{"formula": "Nb3Sr4O10", "sg": "I4/mmm", "xc": "r2SCAN", "interband ε2 (0.5 eV)": 16, "interband ε2 (0.75 eV)": 25, "interband ε2 (1 eV)": 5.1, "interband ε2 (1.25 eV)": 0.28, "interband ε2 (1.5 eV)": 0.18, "interband ε2 (2 eV)": 0.09}
{"formula": "(11-20)-oriented Cu2Ni3Co surface", "sg": "P3m1", "case": "slab thickness = 7.4 Å", "xc": "HSE06", "density of states within about 0.2 eV of the Fermi level [states/eV per atom]": 0.263, "spin polarisation near the Fermi level [%]": 5.09, "largest spin moment on one atom [μB]": 2.254}
{"formula": "GaNi4Sr2Ge3", "sg": "P-4m2", "xc": "r2SCAN", "unscreened plasma energy of free electrons [eV]": 4.43, "least unscreened plasma energy over polarisations [eV]": 3.36, "lowest plasmon [eV]": 13.93, "plasmonic quality −ε1/ε2 at 633 nm": 0.75, "sunlight absorbed by an opaque piece [%]": 37, "daylight through a 10 nm film [%]": 41}
{"formula": "(1 1 0)-oriented Pb2AgIO6 surface", "sg": "Pa-3", "xc": "r²SCAN+U", "surface energy [J/m2]": 0.5}
{"formula": "C6H12O14P2Zn", "sg": "P-1", "case": "conduction electrons", "xc": "HSE06+SOC", "Seebeck coefficient at 600 K (doping 1e+18 per cm³) [μV/K]": -727, "Seebeck coefficient at 600 K (doping 1e+19 per cm³) [μV/K]": -528, "Seebeck coefficient at 600 K (doping 1e+20 per cm³) [μV/K]": -329, "Seebeck coefficient at 600 K (doping 1e+21 per cm³) [μV/K]": -123}
{"formula": "NiCsS", "sg": "C2/m", "xc": "r²SCAN+rVV10", "nearest neighbours (Ni–S) [Å]": 2.14, "nearest neighbours (Cs–Ni) [Å]": 3.33}
{"formula": "Zn2PtMg3Y3", "sg": "P-62m", "xc": "r2SCAN", "colour CIELAB (L*)": 84, "colour CIELAB (a*)": -6, "colour CIELAB (b*)": 16, "colour CIELAB (C*)": 17}
{"formula": "(1 0 3)-oriented Au2YSi2 surface", "sg": "I4/mmm", "case": "top layer Au, then Si", "xc": "r2SCAN", "tensile surface stress averaged over directions [N/m]": 2.0}
{"formula": "CuNiIrBa", "sg": "R3m", "xc": "PBEsol", "bulk modulus [GPa]": 89}
{"formula": "KMgCo2Cl8", "sg": "P-1", "xc": "r²SCAN+U+rVV10", "volume [Å³/atom]": 24}
{"formula": "Mg2NiPt", "sg": "Fm-3m", "xc": "r2SCAN", "density [g/cm³]": 8.55, "energy above competing phases [meV/atom]": 46, "cohesive energy [eV/atom]": 3.97, "states at Fermi level [per eV per atom]": 0.34}
{"formula": "CsV3O12Se2", "sg": "P6_3", "xc": "HSE06", "theoretical band gap [eV]": 4.0}